DFT results

[r2SCAN+rVV10] orthorhombic RbLiSb₂Se₄ in Cmcm: E above hull = 38 meV per atom, cohesive energy of the solid = 3.09 eV per atom, ρ_calc = 5.03 g/cc, formation enthalpy with spin-orbit coupling = -0.725 eV per atom
[r2SCAN+rVV10 and r2SCAN] tetragonal CsPb2Cl5 in I4/mcm: Froehlich coupling parameter of the electron polaron = 4.90, electron polaron binding energy E_p = 106 meV, average LO phonon energy = 20 meV
[r2SCAN+U] monoclinic BiMnWO₆ in Cc: bulk modulus divided by modulus of rigidity = 1.58, P-wave velocity V_P = 4.42 km/s, transverse elastic wave velocity v_t = 2.59 km/s, average speed of sound = 2.87 km/s, Debye temperature θ_D = 363 K, minimum lattice thermal conductivity = 0.96 W m⁻¹ K⁻¹
[r²SCAN] tetragonal Y₃Mg₄Ag in P4/mmm: formation energy = -0.10 eV per atom
[r²SCAN] Ruddlesden-Popper Ca₃Ti₂O₇ (remark: without LO-TO splitting): highest phonon wavenumber at q = 0 (without LO–TO splitting) = 805 cm⁻¹
[r²SCAN] monoclinic K₂UTiN₄ in P2/m: electron DOS effective mass = 2.3 m₀, conduction-band effective DOS at room temperature = 8.6e+19 per cm³, energy separation to the next conduction band = 0.57 eV, m_h* = 1.1 m₀, m_dh* = 1.2 m₀, effective DOS N_v (T = 300 K) = 3.5e+19 per cm³
[r2SCAN+rVV10] Si₀.₆₄Ti₀.₂₅Al₀.₁₁O₁.₉₄₅ glass (remark: a learned potential made the glass; this method failed its lab check; its conductivities tend to be low): Allen–Feldman thermal conductivity κ_AF at room temperature = 0.884 W m⁻¹ K⁻¹, heat diffusivity at room temperature = 0.495 mm²/s
[r²SCAN] SrCaRh2Zn in Imm2: mean Bader atomic volume of strontium = 18.7 Å³, mean Bader atomic volume of calcium = 14.5 Å³, mean Bader atomic volume of rhodium = 27.0 Å³, mean Bader atomic volume of zinc = 19.0 Å³
[rev-vdW-DF2] TeSe2 in R-3m, +0.5% uniaxial strain along [1-100]: lowest q = 0 optical phonon frequency ν_opt (minus sign if imaginary) = 88.86 cm⁻¹
[r2SCAN+D3(BJ)] monoclinic arsenic selenide in C2/m, Sc_As (6-fold site), 1 in 12: lattice parameter along the a axis = 13.64 Å, length of lattice vector b = 3.742 Å, lattice parameter c = 9.515 Å, mean dopant–neighbour distance over the 6 closest atoms = 2.696 Å, relative change in mean atomic volume = 0.337 %
[r²SCAN] monoclinic Li₃Lu(BO₃)₂ in P2₁/c: formation energy = -2.79 eV per atom
[r2SCAN with HSE06 band edges] hexagonal Na₆MgS₄ in P6₃mc, Pm_Na, site 6c at 0.47 0.53 0.33 (remark: further charges may be stable): number of unpaired electrons outside 4f shells in charge state +2 = 0.00, number of unpaired electrons outside 4f shells in charge state +1 = 1
[r2SCAN+rVV10] Rb3KNa2Bi2 in P3m1, at 300 K: lattice thermal conductivity along the a axis = 0.89 W m⁻¹ K⁻¹, lattice thermal conductivity κ_l in the b direction = 0.89 W m⁻¹ K⁻¹, lattice thermal conductivity along [001] = 0.60 W m⁻¹ K⁻¹
[HSE] InGaZnO4 in P2/m, Zn on Ga's site next to a vacancy of In, an ordered alloy (remark: Zn_Ga–v_In(-4) can rearrange into a lower defect; Zn_Ga–v_In(-4) may not be converged; Zn_Ga–v_In can rearrange into a lower defect): (4-/3-) level relative to the valence band maximum = 1.95 eV, (4-/3-) level's depth below the conduction band minimum = 1.04 eV
[r²SCAN] tetragonal SrNiPdP₂ in I4̄m2: absolute value of eQV_zz/h at the nickel nucleus = 4.84 MHz, highest Ni NQR frequency = 2.42 MHz, main component V_zz of the EFG tensor at P = 6.42 ×10²¹ V/m², electric field gradient asymmetry η at the phosphorus nucleus = 0.15
[r2SCAN+rVV10] RbCuThS3 in Cmcm, at 300 K: lattice thermal conductivity along the a axis = 2.7 W m⁻¹ K⁻¹, lattice thermal conductivity κ_l in the b direction = 0.75 W m⁻¹ K⁻¹, lattice thermal conductivity along [001] = 2.1 W m⁻¹ K⁻¹